| crystal | symmetry | method | result |
|---|---|---|---|
| TbZnPO | P4/nmm | DFT (r2SCAN) | volume of the conventional unit cell 131.3 Å³; number of atoms in the cell 8 |
| hexagonal LaMg2Ir3 | P6/mmm | DFT (PBE) | volume of the conventional unit cell (Z = 1) 113.1 Å³ |